{"formula": "Pt7CuGe2", "sg": "I4/mmm", "xc": "DFT (r2SCAN)", "average atomic basin volume of platinum from Bader analysis [Å³]": 18.0, "average atomic basin volume of copper from Bader analysis [Å³]": 10.3, "average atomic basin volume of germanium from Bader analysis [Å³]": 10.9}
{"formula": "Sr5Al2Si7", "sg": "C2/m", "xc": "DFT (r2SCAN)", "average atomic basin volume of strontium from Bader analysis [Å³]": 20.4, "average atomic basin volume of aluminum from Bader analysis [Å³]": 13.7, "average atomic basin volume of silicon from Bader analysis [Å³]": 31.5}
{"formula": "Sc5CoAu2", "sg": "Pbam", "xc": "DFT (r2SCAN)", "average atomic basin volume of scandium from Bader analysis [Å³]": 12.4, "average atomic basin volume of cobalt from Bader analysis [Å³]": 30.3, "average atomic basin volume of gold from Bader analysis [Å³]": 33.3}
{"formula": "CsBe2InF8", "sg": "C2/m", "xc": "DFT (r2SCAN)", "average atomic basin volume of cesium from Bader analysis [Å³]": 36.7, "average atomic basin volume of beryllium from Bader analysis [Å³]": 1.3, "average atomic basin volume of indium from Bader analysis [Å³]": 11.0, "average atomic basin volume of fluorine from Bader analysis [Å³]": 16.2}
{"formula": "Ba3Zr2O6", "sg": "I4/mmm", "xc": "DFT (r2SCAN)", "average atomic basin volume of barium from Bader analysis [Å³]": 24.6, "average atomic basin volume of zirconium from Bader analysis [Å³]": 15.0, "average atomic basin volume of oxygen from Bader analysis [Å³]": 14.8}
{"formula": "Rb2VF5", "sg": "P4/mmm", "xc": "r²SCAN+U", "average atomic basin volume of rubidium from Bader analysis [Å³]": 25.5, "average atomic basin volume of vanadium from Bader analysis [Å³]": 7.6, "average atomic basin volume of fluorine from Bader analysis [Å³]": 15.7}
{"formula": "K7ZrP4", "sg": "Pmn21", "xc": "r²SCAN+rVV10", "average atomic basin volume of potassium from Bader analysis [Å³]": 23.3, "average atomic basin volume of zirconium from Bader analysis [Å³]": 16.7, "average atomic basin volume of phosphorus from Bader analysis [Å³]": 47.3}
{"formula": "C20H32O2Si4", "sg": "P-1", "xc": "r²SCAN+rVV10", "average atomic basin volume of hydrogen from Bader analysis [Å³]": 7.2, "average atomic basin volume of silicon from Bader analysis [Å³]": 4.0, "average atomic basin volume of carbon from Bader analysis [Å³]": 13.2, "average atomic basin volume of oxygen from Bader analysis [Å³]": 18.7}
{"formula": "Fr3RhF6", "sg": "Fm-3m", "xc": "DFT (r2SCAN)", "average atomic basin volume of francium from Bader analysis [Å³]": 39.4, "average atomic basin volume of rhodium from Bader analysis [Å³]": 11.8, "average atomic basin volume of fluorine from Bader analysis [Å³]": 15.9}
{"formula": "AlNb3(PO4)6", "sg": "R3", "xc": "DFT (r2SCAN)", "average atomic basin volume of aluminum from Bader analysis [Å³]": 3.2, "average atomic basin volume of niobium from Bader analysis [Å³]": 8.8, "average atomic basin volume of phosphorus from Bader analysis [Å³]": 2.8, "average atomic basin volume of oxygen from Bader analysis [Å³]": 16.3}
{"formula": "Zr2Mn3Ir", "sg": "R-3m", "xc": "DFT (r2SCAN)", "average atomic basin volume of zirconium from Bader analysis [Å³]": 14.8, "average atomic basin volume of manganese from Bader analysis [Å³]": 14.7, "average atomic basin volume of iridium from Bader analysis [Å³]": 24.2}
{"formula": "Rb2K2ZnP2", "sg": "R-3m", "xc": "r²SCAN+rVV10", "average atomic basin volume of rubidium from Bader analysis [Å³]": 32.5, "average atomic basin volume of potassium from Bader analysis [Å³]": 25.7, "average atomic basin volume of zinc from Bader analysis [Å³]": 28.1, "average atomic basin volume of phosphorus from Bader analysis [Å³]": 48.8}
{"formula": "RbAuCl2", "sg": "R-3m", "xc": "r²SCAN+rVV10", "average atomic basin volume of rubidium from Bader analysis [Å³]": 28.4, "average atomic basin volume of gold from Bader analysis [Å³]": 37.1, "average atomic basin volume of chlorine from Bader analysis [Å³]": 33.7}
{"formula": "CaLa3Ru", "sg": "Pmmm", "xc": "DFT (r2SCAN)", "average atomic basin volume of calcium from Bader analysis [Å³]": 33.1, "average atomic basin volume of lanthanum from Bader analysis [Å³]": 39.6, "average atomic basin volume of ruthenium from Bader analysis [Å³]": 33.1}
{"formula": "LaSc5Ag4", "sg": "P4/mmm", "xc": "DFT (r2SCAN)", "average atomic basin volume of lanthanum from Bader analysis [Å³]": 35.9, "average atomic basin volume of scandium from Bader analysis [Å³]": 14.1, "average atomic basin volume of silver from Bader analysis [Å³]": 28.8}
{"formula": "Ti3GaB4", "sg": "Pmmm", "xc": "DFT (r2SCAN)", "average atomic basin volume of titanium from Bader analysis [Å³]": 9.1, "average atomic basin volume of gallium from Bader analysis [Å³]": 16.7, "average atomic basin volume of boron from Bader analysis [Å³]": 9.3}